Computed values

crystal	symmetry	functional	result
Eu3Pd2Sn2	Pbcm, orthorhombic	DFT (r2SCAN)	minimum palladium–tin bond distance d_min 2.72 Å; minimum europium–palladium bond distance d_min 3.04 Å; minimum europium–tin bond distance d_min 3.25 Å
RbTl3Pu2Se6	C2/m	r2SCAN+rVV10	minimum plutonium–selenium bond distance d_min 2.80 Å; minimum thallium–selenium bond distance d_min 2.93 Å; minimum rubidium–selenium bond distance d_min 3.38 Å
Sc3AgN	P4/mbm	DFT (r2SCAN)	minimum scandium–nitrogen bond distance d_min 2.21 Å; minimum scandium–silver bond distance d_min 2.96 Å
B4CaSe7	Pmn21, orthorhombic	DFT (r2SCAN)	minimum boron–selenium bond distance d_min 2.04 Å; minimum calcium–selenium bond distance d_min 3.05 Å
Cu3Ni	Pmmm, orthorhombic	DFT (r2SCAN)	dNN(Cu–Cu) 2.48 Å; minimum nickel–copper bond distance d_min 2.49 Å
Ba2HPaS5	Cmc21, orthorhombic	r2SCAN+rVV10	minimum hydrogen–sulfur bond distance d_min 1.35 Å; minimum protactinium–sulfur bond distance d_min 2.47 Å; minimum barium–sulfur bond distance d_min 3.09 Å
BaMgBe2F8	C2/m	DFT (r2SCAN)	minimum beryllium–fluorine bond distance d_min 1.50 Å; minimum magnesium–fluorine bond distance d_min 1.92 Å; minimum barium–fluorine bond distance d_min 2.67 Å
Cu2F9FeK3	P-3m1, trigonal	r2SCAN+U	minimum iron–fluorine bond distance d_min 1.99 Å; minimum copper–fluorine bond distance d_min 2.01 Å; minimum potassium–fluorine bond distance d_min 2.81 Å
InTe3YZn	Cmcm, orthorhombic	r2SCAN+rVV10	minimum zinc–tellurium bond distance d_min 2.64 Å; minimum yttrium–tellurium bond distance d_min 3.07 Å; minimum indium–tellurium bond distance d_min 3.43 Å
CuNbNi14	P4/mmm, tetragonal	DFT (r2SCAN)	dNN(Ni–Ni) 2.45 Å; minimum niobium–nickel bond distance d_min 2.50 Å; minimum nickel–copper bond distance d_min 2.50 Å
C4H5F2NO2	P21/c, monoclinic	r2SCAN+rVV10	minimum hydrogen–nitrogen bond distance d_min 1.02 Å; minimum carbon–hydrogen bond distance d_min 1.09 Å; minimum carbon–oxygen bond distance d_min 1.23 Å; minimum carbon–fluorine bond distance d_min 1.37 Å
Cr2Na3Te6Zr	C2/m, monoclinic	r2SCAN+rVV10	minimum chromium–tellurium bond distance d_min 2.82 Å; minimum zirconium–tellurium bond distance d_min 2.91 Å; minimum sodium–tellurium bond distance d_min 3.13 Å
IrPt2Rh	I-4m2, tetragonal	DFT (r2SCAN)	minimum iridium–platinum bond distance d_min 2.74 Å; minimum rhodium–platinum bond distance d_min 2.74 Å
Mg4Ni7Ge6	Im-3m	DFT (r2SCAN)	minimum nickel–germanium bond distance d_min 2.41 Å; minimum magnesium–nickel bond distance d_min 2.75 Å
O13P3W2	P-1, triclinic	r2SCAN+U	minimum phosphorus–oxygen bond distance d_min 1.49 Å; minimum tungsten–oxygen bond distance d_min 1.69 Å
Mo3O12Sr4Ti	P2/m, monoclinic	r2SCAN+U	minimum titanium–oxygen bond distance d_min 1.94 Å; minimum molybdenum–oxygen bond distance d_min 1.98 Å; minimum strontium–oxygen bond distance d_min 2.60 Å
Ga4Ir2La3	C2/m, monoclinic	DFT (r2SCAN)	dNN(Ga–Ga) 2.55 Å; minimum iridium–gallium bond distance d_min 2.55 Å; minimum lanthanum–gallium bond distance d_min 3.08 Å; minimum lanthanum–iridium bond distance d_min 3.10 Å
ordered PbSe0.2S0.8	C2/m, monoclinic	r2SCAN+rVV10	minimum lead–sulfur bond distance d_min 2.96 Å; minimum lead–selenium bond distance d_min 3.03 Å
OZr2	P-3m1, trigonal	DFT (r2SCAN)	minimum zirconium–oxygen bond distance d_min 2.32 Å
AuO8RhS2	C2/m, monoclinic	DFT (r2SCAN)	minimum sulfur–oxygen bond distance d_min 1.46 Å; minimum rhodium–oxygen bond distance d_min 2.02 Å; minimum gold–oxygen bond distance d_min 2.05 Å
Au3Mg2Ti	P4/mmm, tetragonal	DFT (r2SCAN)	minimum titanium–gold bond distance d_min 2.82 Å; minimum magnesium–gold bond distance d_min 2.83 Å
Ca2O6SnZr	R3, rhombohedral	DFT (r2SCAN)	minimum tin–oxygen bond distance d_min 2.04 Å; minimum zirconium–oxygen bond distance d_min 2.06 Å; minimum calcium–oxygen bond distance d_min 2.33 Å
Ba2Ge2Pd	C2/m, monoclinic	DFT (r2SCAN)	dNN(Ge–Ge) 2.42 Å; minimum palladium–germanium bond distance d_min 2.63 Å; minimum barium–germanium bond distance d_min 3.28 Å
C13H14ClNO7S	P-1, triclinic	r2SCAN+rVV10	minimum carbon–hydrogen bond distance d_min 1.08 Å; minimum carbon–oxygen bond distance d_min 1.21 Å; minimum carbon–nitrogen bond distance d_min 1.29 Å; dNN(C–C) 1.39 Å; minimum oxygen–sulfur bond distance d_min 1.44 Å; minimum carbon–chlorine bond distance d_min 1.73 Å
Cu4Fr2Gd4S9	C2/m, monoclinic	DFT (r2SCAN)	minimum copper–sulfur bond distance d_min 2.24 Å; minimum gadolinium–sulfur bond distance d_min 2.73 Å; minimum francium–sulfur bond distance d_min 3.42 Å
Ca5PtGe2	I4/mcm	DFT (r2SCAN)	dNN(Ge–Ge) 2.54 Å; minimum calcium–germanium bond distance d_min 3.04 Å; minimum calcium–platinum bond distance d_min 3.20 Å
Yb3SiO	Pnma	DFT (r2SCAN)	minimum ytterbium–oxygen bond distance d_min 2.35 Å; minimum ytterbium–silicon bond distance d_min 2.94 Å
AgBaI3	C2/m, monoclinic	r2SCAN+rVV10	minimum silver–iodine bond distance d_min 2.79 Å; minimum barium–iodine bond distance d_min 3.45 Å
C5H7NO	P21/c	r2SCAN+rVV10	minimum hydrogen–nitrogen bond distance d_min 1.02 Å; minimum carbon–hydrogen bond distance d_min 1.08 Å; minimum carbon–oxygen bond distance d_min 1.25 Å; minimum carbon–nitrogen bond distance d_min 1.32 Å
YPd6Cu5	Cmmm	DFT (r2SCAN)	minimum palladium–copper bond distance d_min 2.56 Å; minimum yttrium–palladium bond distance d_min 2.77 Å
Pd6Pt3Zn	P21/m, monoclinic	DFT (r2SCAN)	minimum palladium–zinc bond distance d_min 2.64 Å; dNN(Pd–Pd) 2.71 Å; minimum palladium–platinum bond distance d_min 2.74 Å
YSiBO5	P3121	DFT (r2SCAN)	minimum boron–oxygen bond distance d_min 1.44 Å; minimum silicon–oxygen bond distance d_min 1.60 Å; minimum yttrium–oxygen bond distance d_min 2.24 Å